With PBEsol, we obtain for rhombohedral Hg6CdTe7 (R3m) a unit cell volume (hexagonal axes, 42 atoms) of 1447 Å³ and a volume per atom of 34.44 Å³.
Calculations on monoclinic Mn2TeO6 (P21/c) with r2SCAN+U yield a volume of the conventional unit cell (Z = 2) of 193.9 Å³ and a volume per atom of 10.77 Å³.
With r2SCAN, we obtain for Pd2SnSe3 (P-3m1) a volume of the conventional unit cell of 254.9 Å³ and a number of atoms in the cell of 12.
Calculations on orthorhombic BiInPt2 (Pmn21) with PBEsol yield a unit cell volume of 159.4 Å³ and a number of formula units Z of 2.
Calculations on monoclinic Pt2Pd8Ge (C2/m) with r2SCAN yield a unit cell volume (Z = 2) of 327.1 Å³.
Calculations on trigonal Rb6OTe2 (P-31m) with r2SCAN+rVV10 yield a unit cell volume of 383.8 Å³, a number of formula units Z of 1 and a volume per atom of 42.65 Å³.
With PBEsol, we obtain for monoclinic B3PAsSb (Cm) a cell volume V (Z = 2) of 170.0 Å³.
With LDA, we obtain for La3Te4 (I-43d) a cell volume V (28 atoms) of 844.2 Å³.
With PBEsol, we obtain for rhombohedral InCsS2 (R-3m) a unit cell volume (hexagonal axes, Z = 3) of 314.9 Å³.
Calculations on trigonal B2NP (P3m1) with LDA yield a unit cell volume (4 atoms) of 34.04 Å³ and a volume per atom of 8.511 Å³.
Calculations on MgNiO2 (R-3m) with HSE06 yield a volume of the unit cell (hexagonal axes) of 110.0 Å³, a number of formula units Z of 3 and a volume per atom of 9.170 Å³.
Calculations on hexagonal HfScC2 (P63/mmc) with r2SCAN+rVV10 yield a cell volume V of 100.5 Å³ and a number of formula units Z of 2.